compound & symmetry & case & functional & migration energy for hops restricted to the diffusing species' own sites [eV] \\
\hline
LaYO$_{3}$ & Ibca, orthorhombic & La vacancy hopping, ion charge: 3, path: the easiest & r²SCAN on a learned potential's paths & 1.62 \\